Simulation summary

Within DFT (r2SCAN), CdRhNpO6 in P-31c is found to have an average QTAIM atomic volume of Cd of 14.4 Å3, an average QTAIM atomic volume of Rh of 11.0 Å3, an average QTAIM atomic volume of Np of 14.1 Å3 and an average QTAIM atomic volume of O of 13.0 Å3.
Within r2SCAN+rVV10, Na4La2Br9 in P-3c1, #165 is found to have an average QTAIM atomic volume of Na of 9.6 Å3, an average QTAIM atomic volume of La of 23.8 Å3 and an average QTAIM atomic volume of Br of 42.7 Å3.
Within DFT (r2SCAN), Ti2Pd3Al in Cmmm, #65 is found to have an average QTAIM atomic volume of Ti of 10.9 Å3, an average QTAIM atomic volume of Pd of 21.0 Å3 and an average QTAIM atomic volume of Al of 6.1 Å3.
Ca2Ir4AlGe3 in P-4m2 was studied in DFT (r2SCAN), where its average QTAIM atomic volume of Ca equals 13.0 Å3, its average QTAIM atomic volume of Ir equals 25.1 Å3, its average QTAIM atomic volume of Al equals 6.4 Å3 and its average QTAIM atomic volume of Ge equals 15.3 Å3.